Calculated properties

Crystal & Space group & Functional & Result \\
\hline
GeSn$_2$N$_4$ & P2$_1$/m & PBE & unit cell volume 221.8 Å³; number of formula units Z 2 \\
VOs & Pm-3m & r2SCAN & cell volume 27.26 Å³; number of atoms in the cell 2; volume per atom 13.63 Å³ \\
Pb3SnSe3Te & Amm2 & N12 & unit cell volume (Z = 2) 478.6 Å³ \\
MgCdSn2P2As2 & P1 & SevenNet-0 (machine-learned potential) & conventional cell volume 217.7 Å³; number of formula units Z 1; volume per atom 27.21 Å³ \\
SrCuGe & P$\bar{6}$m2 & r2SCAN & volume of the conventional unit cell (Z = 1) 70.09 Å³; volume per atom 23.36 Å³ \\
CsCl-type iron monoaluminide & - & EAM (force field) & conventional cell volume (Z = 1) 26.91 Å³; volume per atom 13.45 Å³ \\
MgTi$_4$SnC$_2$ & P$\bar{6}$m2 & r2SCAN & unit-cell volume (8 atoms) 121.6 Å³ \\
ordered Mg$_{0.25}$Zn$_{0.75}$S$_{0.5}$Te$_{0.5}$ & P3m1 & PBE & unit cell volume (8 atoms) 203.9 Å³ \\
YbAlB4 & Pbam & r2SCAN & cell volume (24 atoms) 237.6 Å³ \\
AuHg2InS4 & Cm & PBEsol & unit cell volume 393.3 Å³; number of formula units Z 2 \\
MnCo$_2$Ga$_4$ & R$\bar{3}$m & r2SCAN & volume of the unit cell (hexagonal axes) 279.5 Å³; number of formula units Z 3 \\
NaAlO2 & I-42d & optB88-vdW & volume of the conventional unit cell 197.1 Å³; number of formula units Z 4 \\
scandium orthoaluminate (ScAlO$_3$) & R3c & PBEsol & volume of the conventional unit cell (hexagonal axes, 30 atoms) 292.8 Å³ \\
NiAs-type nickel bismuthide & - & MACE-MPA-0 (machine-learned potential) & unit cell volume (4 atoms) 79.76 Å³; volume per atom 19.94 Å³ \\
LaPtAsO & P4/nmm & LDA & unit cell volume (8 atoms) 142.0 Å³; volume per atom 17.75 Å³ \\
KBa$_2$PuO$_6$ & P2$_1$/c & r2SCAN+U & unit cell volume (Z = 2) 353.4 Å³; volume per atom 17.67 Å³ \\
CaB$_2$SnO$_6$ & R$\bar{3}$ & rSCAN & conventional cell volume (hexagonal axes, Z = 3) 328.5 Å³ \\
tetragonal YC2 & I4/mmm & PBEsol & volume of the conventional unit cell (Z = 2) 80.76 Å³; volume per atom 13.46 Å³ \\
ScPuI4 & P2/m & r2SCAN+rVV10 & cell volume 220.6 Å³; number of formula units Z 1 \\
Mg3O2 & P-3m1 & r2SCAN & unit-cell volume (Z = 16) 936.8 Å³; volume per atom 11.71 Å³ \\
ScTa$_5$C$_6$ & C2/m & r2SCAN & volume of the conventional unit cell 269.3 Å³; number of formula units Z 2 \\
BaAu$_2$AlGe & F222 & PBEsol & volume of the conventional unit cell 446.9 Å³; number of atoms in the cell 20 \\
Y2Te5O13 & P-1 & r2SCAN+rVV10 & volume of the unit cell 603.2 Å³; number of formula units Z 2 \\
GaAlTeS$_2$ & Cmc2$_1$ & MACE-MPA-0+D3(BJ) (machine-learned potential) & unit cell volume (20 atoms) 458.5 Å³; volume per atom 22.92 Å³ \\